Task: estimate the DFT-PBEsol result for the neutral Cd self-interstitial ($\mathrm{Cd_{i}}$) in tetragonal ordered Mg$_{0.25}$Cd$_{0.5}$Zn$_{0.25}$Se [P$\bar{4}$2m, no. 111] (cell size N$_{atoms}$ = 32) (remark: doubtful).
Answer: calculated largest eigenvalue gap in the neighborhood of the Fermi level 0.735 eV

Q: What does MS0 give for tetragonal Hf$_4$VCN$_4$ [I4mm, no. 107] (remark: doubtful: the cell isn't fully relaxed)?
A: The net magnetization is 0.00 μ_B/atom.